Na-Au-Zn compound NaAu4Zn2 (space group #139)
functional: PBE
conventional cell volume: 256.6 Å³
number of formula units Z: 2
volume per atom: 18.33 Å³